compound & symmetry & method & result \\
\hline
ilmenite NbLiO3 & - & r2SCAN & unit cell volume (hexagonal axes) 334.2 Å³; number of formula units Z 6 \\
PbCdGeO4 & Pmc2_1 & r²SCAN+rVV10 & unit cell volume 192.1 Å³; number of atoms in the cell 14; volume per atom 13.72 Å³ \\
AuGeAs & R3m & r2SCAN & conventional cell volume (hexagonal axes) 217.9 Å³; number of formula units Z 3 \\
Pb2SiO4 & Pnma & SevenNet-0 (machine-learned potential) & conventional cell volume 453.7 Å³; number of formula units Z 4 \\
AlNaCs2F6 & Fm-3m & MS2 & unit-cell volume (40 atoms) 643.8 Å³ \\
WBaF6 & C2/m & r²SCAN+U & cell volume V 249.8 Å³; number of atoms in the cell 16 \\
SnSi3 & P-3m1 & SCAN & unit cell volume 187.2 Å³; number of formula units Z 2 \\
In2GaAlN4 & Cm & PBE & volume of the unit cell 217.1 Å³; number of formula units Z 2 \\